TaW2ReP4 (C2); r²SCAN; electron-phonon coupling constant λ: 0.386; electrons' mean free path at 300 K: 6.703 nm